r2SCAN meta-GGA run on RuSbAs(100) slab (Pmn2_1, orthorhombic), RuSbAs-terminated, with RuSbAs beneath finished: electron work function = 4.46 eV
r2SCAN meta-GGA run on ZrTaCo2 (Amm2, orthorhombic) finished: avg. Bader charge (Zr) = 1.44 e, avg. Bader charge (Ta) = 0.96 e, avg. Bader charge (Co) = -1.20 e
r2SCAN+rVV10 shifted to the HSE06 gap run on Ba8AgBi5 (I-4, tetragonal) finished: ordinary index no at 589 nm (E ⊥ c) = 4.28, index of refraction for c-polarized light (589 nm) = 4.07
r2SCAN+U+rVV10 run on FeSn2(BO3)2 (C2/m, monoclinic), T = 300 K finished: heat-carrier mean free path (median) = 15 nm, median group velocity of heat-carrying phonons = 2.0 km s⁻¹, median phonon lifetime (heat-carrying modes) = 7.4 ps
r2SCAN+rVV10 with HSE06 band edges run on tellurium trioxide (01-12)/gallium germanium telluride (0001) stack finished: valence band step from GaGeTe to TeO3 = -2.77 eV, conduction band step from GaGeTe to TeO3 = -0.42 eV
r2SCAN+rVV10 run on Cs2PdCrS4 (Fddd) finished: electron effective mass m* = 5.40 m_e
r2SCAN+rVV10 run on Ti3SnO8 (P2, monoclinic) finished: crystallographic density Dx = 5.11 g/cm3, E_compound − E_competing phases = 16 meV/atom, E_coh = 6.42 eV per atom
r2SCAN meta-GGA run on double perovskite Ba2InTaO6, Sc on the Ba site (Sc_Ba), site fraction 1/8 (remark: doubtful: it includes the strain energy of another functional's geometry) finished: ΔE_sub = 2.85 eV
r2SCAN meta-GGA run on Zr0.55Cu0.3Al0.1Ni0.05 glass (remark: a learned potential made the glass) finished: mass density ρm = 6.78 g/cm3
DFT (PBEsol) run on ZrZnGa2 (P4/mmm, tetragonal) (remark: without LO-TO splitting) finished: maximum zone-center phonon frequency (no LO-TO splitting) = 243 cm^-1
r2SCAN meta-GGA run on Ni4SiP7 (R3, rhombohedral) finished: mean atomic volume = 13.6 Å³ per atom
DFT-LDA run on L12 ZrPt3 (Pm-3m, cubic), ε_biax = +0.75% in the (001) plane finished: lowest q = 0 optical phonon frequency ν_opt (minus sign if imaginary) = 117.1 cm^-1
r2SCAN meta-GGA run on Zr2NiRh (P2_1/m, monoclinic) finished: elastic stiffness C44 = 61.2 GPa, elastic stiffness C55 = 24.3 GPa, elastic stiffness C66 = 56.7 GPa, elastic stiffness C15 = 8.0 GPa, elastic stiffness C25 = 3.8 GPa, elastic stiffness C35 = 1.2 GPa
r2SCAN meta-GGA run on P3TeO9 (Cc, monoclinic) finished: elastic stiffness C46 = 3.7 GPa
r2SCAN meta-GGA run on Ta4Pt2C (Fd-3m, cubic) finished: L* (CIELAB colour) = 78, color coordinate a* = -3, CIELAB b* = 8, C* value in CIELAB color space = 8
r2SCAN meta-GGA run on perovskite SrHfS3 finished: hole mass along the b-axis = 0.50 m_e, c-axis hole mass mh,c = 0.76 m_e, hole effective mass along [100] = 0.88 m_e